| compound | space group | functional | result |
|---|---|---|---|
| pyrite-type SnO2 | Pa-3 | rigid-ion Morse (force field) | unit cell volume 133.3 Å³; number of formula units Z 4 |
| Sc3WN | Pm-3m | r²SCAN | unit cell volume (Z = 1) 84.15 Å³; volume per atom 16.83 Å³ |